Simulation summary

Within DFT-r2SCAN, rhombohedral Sc2CrHfS6 [R3, rhombohedral] is found to have a bulk modulus of 82 GPa.
Within DFT-PBEsol, monoclinic YSc2AlInN5 [Cm, monoclinic] is found to have an electron effective mass m* of 0.41 m_0.
Within r2SCAN+rVV10, In on the Ni site in spinel Ni2GeO4 (1 in 8) (remark: doubtful: it includes the strain energy of another functional's geometry) is found to have a ΔE_sub of 0.82 eV.
Ti2NbIr [P42/mmc] was studied in DFT-PBEsol, where its calculated bandgap energy equals 0.00 eV.
B11 TiAu [P4/nmm, tetragonal] (+0.8% uniaxial strain along [001]) was studied in DFT-r2SCAN, where its mean density of states in a window of roughly ±0.2 eV centred on E_F equals 0.489 states/eV per atom, its mean Fermi speed equals 4.261 10⁵ m/s, its E(ε) − E(0) equals 0.268 meV/atom and its uniaxial stress (tension positive) equals 0.793 GPa.
A neutral vanadium vacancy defect in A15 V3Al (V-rich) was studied in DFT-r2SCAN, where its defect formation energy (no ionic relaxation) equals 2.62 eV and its ΔM_tot equals 3.2 μB.
The 121Sb Mössbauer spectrum of MgNi5Sb [P4/mmm] was studied in DFT-r2SCAN, where its Sb isomer shift relative to InSb equals 1.95 mm/s, its quadrupolar coupling constant at the Sb nucleus equals 2.65 mm/s, its electric field gradient V_zz at Sb equals -6.04 ×10²¹ V/m² and its EFG asymmetry parameter η at the Sb site equals 0.00.
monoclinic C15H10CsNO4 [P21, monoclinic] was studied in r2SCAN+rVV10, where its elastic constant C11 equals 26.5 GPa, its elastic constant C12 equals 10.9 GPa, its elastic constant C13 equals 13.5 GPa, its elastic constant C22 equals 18.5 GPa, its elastic constant C23 equals 9.3 GPa and its elastic constant C33 equals 46.6 GPa.
tetragonal ordered CaMg0.5Zn3.5 [P-4m2, tetragonal] was studied in DFT-r2SCAN, where its energy width ΔE of the hyperbolic window equals 0.00 eV and its absorptive part ε_2 of the interband dielectric function averaged from 800 to 2500 nm equals 26.
Within r2SCAN+rVV10, tetragonal Ba2SeF2 [I4/mmm, tetragonal] is found to have an E above hull of 15 meV/atom, an atomization energy per atom of 5.26 eV/atom and a density ρ of 5.42 g/cm³.
orthorhombic MnCuZnGa [Pmmm, orthorhombic] was studied in DFT-r2SCAN, where its modulus of elasticity in shear equals 63.0 GPa, its elastic modulus equals 159 GPa, its lateral contraction ratio ν equals 0.26, its density ρ equals 7.85 g/cm³, its hydrostatic bulk modulus equals 110 GPa and its universal anisotropy factor A_U equals 0.34.
Within r2SCAN+U, monoclinic Li4Ni3Ti3Nb2O16 [Cm, monoclinic] is found to have a cell volume per atom of 10.4 A^3/atom.
hexagonal LuHS [P-6m2, hexagonal] was studied in DFT-r2SCAN, where its H quadrupolar coupling magnitude equals 0.042 MHz, its max. NQR freq. (H) equals 0.032 MHz, its electric field gradient V_zz at S equals 1.93 ×10²¹ V/m², its EFG asymmetry parameter η at the S site equals 0.00, its S quadrupolar coupling magnitude equals 3.23 MHz and its max. NQR freq. (S) equals 1.62 MHz.
F on O's site in C2H10N2O6P2Zn2 [P21/c] (site 4e at 0.43 0.73 0.2) was studied in r2SCAN+rVV10 with HSE06 band edges, where its (−1/+1) transition level above the valence band equals 4.05 eV and its (−1/+1) transition level below the conduction band equals 3.04 eV.
Within DFT-r2SCAN, monoclinic Ba4Pt2Au5 [P2/m, monoclinic] is found to have a DOS at E_F of 0.25 per eV per atom.
Within DFT-r2SCAN, IrPtZnGa [Pmmm] is found to have an intensity reflection coefficient at 450 nm of 48 %, an intensity reflection coefficient at 550 nm of 51 %, an intensity reflection coefficient at 633 nm of 53 % and an intensity reflection coefficient at 650 nm of 54 %.
Within DFT-r2SCAN, tetragonal La2Ni3RhP4 [P-4m2, tetragonal] is found to have a ρλ along the worst axis of 42.9 ×10⁻¹⁶ Ω m² and a degree of transport spin polarisation of 43 %.
Li on Cd's site in HgCdTe2 [P3m1] (in the growth that favours it most) was studied in r2SCAN+rVV10 with HSE06 band edges, where its defect formation energy at the valence band maximum (q = +1) equals 1.38 eV, its defect formation energy at the valence band maximum (q = 0) equals 0.60 eV and its defect formation energy at the valence band maximum (q = -1) equals 0.64 eV.
rhombohedral SnSe2 [R3m, rhombohedral] was studied in vdW-DF2 (remark: doubtful: it relaxed to a cell whose proportions differ from the given one's by over 8%), where its wavenumber of the lowest-lying optical phonon at the Brillouin zone centre (negative if imaginary) equals 19.38 1/cm.
Within DFT-HSE06, monoclinic SiTe2O8 [C2, monoclinic] is found to have a lattice contribution to the a-axis thermal conductivity at 300 K (HSE06 + BTE) of 12.65 W/m·K, a κ_L along b at 300 K (BTE, HSE06) of 24.84 W/m·K, a component of the lattice thermal conductivity tensor along c at 300 K (DFT-HSE06, BTE) of 21.12 W/m·K, a HSE06 BTE mean free path Λ_50 at 50% thermal conductivity accumulation at 300 K of 112.0 nm, an orientation-averaged phonon thermal conductivity at 300 K excluding phonon-isotope scattering (BTE with the HSE06 hybrid functional) of 19.84 W/m·K and a relative contribution of four-phonon processes to the scattering of heat-carrying modes at 300 K, from the Boltzmann transport equation with HSE06 of 9.4 %.
non-crystalline In28.7Al5.1Sn3.1Ga2.4O60.6 was studied in r2SCAN+rVV10 (remark: a learned potential made the glass), where its harmonic lattice specific heat C_V at 100 K equals 0.169 kJ/(kg K), its harmonic lattice specific heat C_V at 150 K equals 0.248 kJ/(kg K), its harmonic lattice specific heat C_V at 200 K equals 0.309 kJ/(kg K), its harmonic lattice specific heat C_V at 250 K equals 0.355 kJ/(kg K), its harmonic lattice specific heat C_V at 300 K equals 0.388 kJ/(kg K) and its harmonic lattice specific heat C_V at 400 K equals 0.429 kJ/(kg K).
hexagonal Na6CoS4(11-20) surface [P63mc, hexagonal] (outermost layer Na (out of NaS), subsurface S (out of NaS), Na, Na2CoS2, Na, NaS, NaS and Na, from the bulk band edges) was studied in DFT-HSE06, where its surface ionisation energy equals 4.07 eV.
Within DFT-r2SCAN, LaYSi [I4/mmm] is found to have an intensity reflection coefficient at 450 nm of 42 %, an intensity reflection coefficient at 550 nm of 48 %, an intensity reflection coefficient at 633 nm of 52 % and an intensity reflection coefficient at 650 nm of 52 %.
Within DFT-r2SCAN, orthorhombic LiSi3P3(0 1 0) surface [Pbam, orthorhombic] is found to have a surface energy per unit area of 0.20 J/m².